PBEsol run on Sn5Si2Ge7 [R3m], neutral Ge vacancy (site 2 of 7), 42-atom cell, from the pure elements (remark: doubtful: a label or description may not fit the structure that was computed) finished: ΔEf = 0.07 eV
r2SCAN run on orthorhombic As2 Ca1 Cu1 [#62] finished: electronic density of states at the Fermi level N(EF) = 0.50 per eV per atom
r²SCAN+rVV10 run on trigonal B2 F2 O3 Pb1 [#157], sheet, 1 ML finished: cleavage energy Ecl = 1.80 J/m^2
PBEsol run on AgAu2PdIn2 [P3m1] finished: calculated bandgap = 0.00 eV
r2SCAN run on tetragonal N2 Nb3 O4 [#140] finished: net magnetization = 0.00 μB/atom
HSE06+SOC run on monoclinic Li1 Nb3 O8 [#14], electrons finished: max. power factor/τ (T = 300 K) = 6.4 ×10¹⁰ W/(m K² s)
PBEsol run on CdMgS2 [Pmn21], +2.4% uniaxial strain along [001], other dimensions held finished: static k value = 8.2
r2SCAN run on monoclinic C3 Hf2 Nb4 S3 [#15] finished: average partial charge on hafnium by Bader partitioning = 1.91 e, average partial charge on niobium by Bader partitioning = 1.51 e, average partial charge on carbon by Bader partitioning = -1.98 e, average partial charge on sulfur by Bader partitioning = -1.30 e